Simulation summary

DFT (r2SCAN) predicts that MgCd3Zn6S10 in Pm has a unit cell volume (20 atoms) of 430.6 Å³ and a volume per atom of 21.53 Å³. hybrid DFT (HSE06) gives GaInLi2Se2Te2 in Fmm2 a unit cell volume of 887.5 Å³ and a number of formula units Z of 4. PET-OMAD-S (machine-learned potential) predicts that the Li-Mg-Pd-Cd compound LiMgPdCd in F-43m has a unit cell volume (16 atoms) of 263.5 Å³ and a volume per atom of 16.47 Å³. r²SCAN+rVV10 gives the copper indium selenide Cu5InSe4 in P-4 a unit cell volume (10 atoms) of 183.4 Å³. DFT (PBEsol) predicts that CsH3Cu2S2O10 in C2/m has a unit cell volume (Z = 2) of 452.5 Å³. r²SCAN-L predicts that the zirconium platinum germanide ZrPtGe in F-43m has a unit cell volume of 237.6 Å³, a number of formula units Z of 4 and a volume per atom of 19.80 Å³. MS1 predicts that ZrRb2Cl2I4 in C2/m has a unit cell volume (Z = 2) of 736.5 Å³ and a volume per atom of 40.92 Å³. DFT (r2SCAN) predicts that HfTiCo2Bi2 in Pm has a unit cell volume of 448.1 Å³ and a number of formula units Z of 4. DFT (r2SCAN) gives InRbGeCl6 in P-1 a unit cell volume of 1068 Å³, a number of atoms in the cell of 36 and a volume per atom of 29.68 Å³. DFT (r2SCAN) gives the cesium platinum silicide CsPt2Si2 in I4/mmm a unit cell volume (Z = 2) of 249.8 Å³. rVV10 predicts that HfSn2SiO6 in R3 has a unit cell volume (hexagonal axes) of 469.5 Å³ and a number of formula units Z of 3. RPBE predicts that orthorhombic perovskite ZrSrO3 in Pnma has a unit cell volume of 289.8 Å³ and a number of formula units Z of 4.